Simulation summary

r²SCAN run on Cr/Ge (111) stack finished: interfacial energy per unit area (γ_int) = 1.23 J/m2
r²SCAN run on Nb3Ge/Si (110) stack finished: interfacial energy per unit area (γ_int) = 0.37 J/m2
r²SCAN run on Ta2Co/ZnTe (001) stack finished: interfacial energy per unit area (γ_int) = 1.13 J/m2
r²SCAN run on Au3Zn/4H-SiC (000-1) stack finished: interfacial energy per unit area (γ_int) = 1.61 J/m2
r²SCAN run on ZrSi2/InAs (001) stack finished: interfacial energy per unit area (γ_int) = 0.0704 J/m2
r²SCAN run on Nb3Pt/6H-SiC (000-1) stack finished: interfacial energy per unit area (γ_int) = 1.57 J/m2
r²SCAN run on PtSb/3C-SiC (001) stack finished: interfacial energy per unit area (γ_int) = 0.74 J/m2